First-principles data

With DFT (r2SCAN), we obtain for tetragonal AlB₂Fe₅Hf₂ (space group P4/mbm, No. 127) a DOS(EF) of 0.61 per eV per atom.
Calculations on ErV2Ga4 (space group I4/mmm) with DFT (r2SCAN) yield a DOS(EF) of 0.48 per eV per atom.
Calculations on tetragonal CuTa₂W (space group P4/mmm, No. 123) with DFT (r2SCAN) yield a DOS(EF) of 0.93 per eV per atom.
With DFT (r2SCAN), we obtain for tetragonal Fe₂GaNb (space group P4/mmm, No. 123) a DOS(EF) of 0.35 per eV per atom.
With DFT (r2SCAN), we obtain for tetragonal As₄Ca₂CuNi₃ (space group P4̄m2, No. 115) a DOS(EF) of 0.35 per eV per atom.
Calculations on Sr2Ca6Pt (space group Fm-3m) with DFT (r2SCAN) yield a DOS(EF) of 0.57 per eV per atom.
Calculations on MgTa2Ir2 (space group P4/mbm) with DFT (r2SCAN) yield a DOS(EF) of 0.57 per eV per atom.
Calculations on orthorhombic La₄Rh₃Zn (space group Pmm2, No. 25) with DFT (r2SCAN) yield a DOS(EF) of 0.68 per eV per atom.
With DFT (r2SCAN), we obtain for AlB2-type calcium disilicide a DOS(EF) of 0.51 per eV per atom.
With DFT (r2SCAN), we obtain for tetragonal CaGa₃Sc₂ (space group P4/mmm, No. 123) a DOS(EF) of 0.55 per eV per atom.
Calculations on Mg13Pt2 (space group P-1) with DFT (r2SCAN) yield a DOS(EF) of 0.34 per eV per atom.
With DFT (r2SCAN), we obtain for orthorhombic GaInSnY (space group Pmmm, No. 47) a DOS(EF) of 0.38 per eV per atom.
With DFT (r2SCAN), we obtain for Y4Ru3Ag (space group P4/mmm) a DOS(EF) of 0.47 per eV per atom.
With DFT (r2SCAN), we obtain for L10 FeGaNi₂ a DOS(EF) of 1.09 per eV per atom.
With DFT (r2SCAN), we obtain for CaCuSi2 (space group P21/m) a DOS(EF) of 0.18 per eV per atom.
With DFT (r2SCAN), we obtain for tetragonal GaGe₃La₂Pd₄ (space group P4̄m2, No. 115) a DOS(EF) of 0.57 per eV per atom.
With DFT (r2SCAN), we obtain for cubic AlCoHfZn (space group F4̄3m, No. 216) a DOS(EF) of 0.18 per eV per atom.
With DFT (r2SCAN), we obtain for tetragonal NiSn₃Sr (space group I4mm, No. 107) a DOS(EF) of 0.34 per eV per atom.
Calculations on orthorhombic Ca₂Ge₄La (space group Immm, No. 71) with DFT (r2SCAN) yield a DOS(EF) of 0.44 per eV per atom.
With DFT (r2SCAN), we obtain for rhombohedral Li₄S₈UY₃ (space group R3̄m, No. 166) a DOS(EF) of 0.046 per eV per atom.
Calculations on Pd7AgAs2 (space group I4/mmm) with DFT (r2SCAN) yield a DOS(EF) of 0.45 per eV per atom.
Calculations on tetragonal AsCuSiTi (space group P4/nmm, No. 129) with DFT (r2SCAN) yield a DOS(EF) of 0.24 per eV per atom.
With DFT (r2SCAN), we obtain for orthorhombic La₃NiRu (space group Pmmn, No. 59) a DOS(EF) of 0.83 per eV per atom.
Calculations on orthorhombic CNiZr₃ (space group Cmcm, No. 63) with DFT (r2SCAN) yield a DOS(EF) of 0.61 per eV per atom.
Calculations on Ca3RhAg2 (space group Cmmm) with DFT (r2SCAN) yield a DOS(EF) of 0.41 per eV per atom.
Calculations on monoclinic CuNi₂Y₂ (space group C2/c, No. 15) with DFT (r2SCAN) yield a DOS(EF) of 0.69 per eV per atom.
With DFT (r2SCAN), we obtain for cubic AuGeMg (space group F4̄3m, No. 216) a DOS(EF) of 0.34 per eV per atom.
Calculations on tetragonal La₂Pd₃PtSi₄ (space group P4̄m2, No. 115) with DFT (r2SCAN) yield a DOS(EF) of 0.51 per eV per atom.
With DFT (r2SCAN), we obtain for Hf2NbAu (space group P4/mmm) a DOS(EF) of 0.88 per eV per atom.
Calculations on YCuGa2 (space group Cmcm) with DFT (r2SCAN) yield a DOS(EF) of 0.38 per eV per atom.
With DFT (r2SCAN), we obtain for Nb2Pd8Ga (space group Immm) a DOS(EF) of 0.42 per eV per atom.
With DFT (r2SCAN), we obtain for hexagonal Mn₆P₄Sc (space group P6̄m2, No. 187) a DOS(EF) of 0.41 per eV per atom.